monoclinic Al3AsGaSb3 (Pm)
functional: PBEsol
lowest zone-centre optic mode frequency (negative when imaginary): 43.78 1/cm
average linear thermal expansion coefficient at 300 K: 4.895 ×10⁻⁶ K⁻¹
overall Grueneisen parameter (T = 300 K): 0.600
heat capacity Cp at 300 K: 183.84 J/(mol K)
entropy at 298.15 K: 265.52 J/(mol K)

monoclinic CoNi5 (C2/m)
functional: r²SCAN
energy above the convex hull: 9 meV/atom
cohesive energy of the solid: 4.67 eV atom⁻¹
N(EF): 0.98 per eV per atom
bare linear specific-heat coefficient γb: 13.86 mJ/(mol K²)
density: 9.25 g/cm^3